DFT results

Q: What does r²SCAN give for the yttrium hafnium oxide Y<sub>4</sub>Hf<sub>3</sub>O<sub>12</sub> (P-1)?
A: The bulk modulus is 175 GPa.

Q: What does r²SCAN give for Nb<sub>5</sub>WMo<sub>4</sub> intermetallic (P4/mmm)?
A: The bulk modulus is 231 GPa.

Q: What does r²SCAN give for Ru<sub>5</sub>GeSi<sub>4</sub> (P4/mmm)?
A: The bulk modulus is 271 GPa.

Q: What does r²SCAN give for La<sub>2</sub>Ag<sub>2</sub>O<sub>2</sub>TeSe (P4mm)?
A: The bulk modulus is 71 GPa.

Task: estimate the r²SCAN result for Zr2Ta4Al3C3 (C2/c).
Answer: bulk modulus 179 GPa

Task: estimate the r2SCAN+rVV10 result for the barium zinc germanide Ba<sub>2</sub>Zn<sub>5</sub>Ge<sub>3</sub> (Ibam).
Answer: bulk modulus 61 GPa

Q: What does r²SCAN give for Zr2CoP (Amm2)?
A: The bulk modulus is 148 GPa.

Q: What does r2SCAN+rVV10 give for SrAuBi intermetallic (P6<sub>3</sub>mc)?
A: The bulk modulus is 46 GPa.